chalcopyrite CuBSe₂ in I4̄2d
functional: r²SCAN shifted to the HSE06 gap
n_∞: 2.84
high-frequency dielectric constant ε_∞: 8.08
refractive index at 589 nm: 3.07
long-wavelength birefringence: 0.022
optical birefringence at 589 nm: 0.017
absorption threshold for vertical transitions at α = 1 μm⁻¹: 3.03 eV

L12 CuNi₃, Mn in dilute solid solution
functional: r²SCAN
remark: it replaces Cu; with a chemical potential of 0.0 eV for the replaced atom
solution enthalpy referenced to the pure solute element: -0.92 eV

AlScTeO₆ in P3̄1c, conduction electrons
functional: r²SCAN + spin-orbit coupling
maximum PF/τ at 300 K: 14 ×10¹⁰ W/(m K² s)
maximum PF/τ at 600 K: 32 ×10¹⁰ W/(m K² s)
maximum PF/τ at 900 K: 46 ×10¹⁰ W/(m K² s)

LaZn(100) on a Cs₂S(100) substrate
functional: r²SCAN+rVV10
remark: this method failed a lab check: work of separation
W_sep: 0.57 J/m^2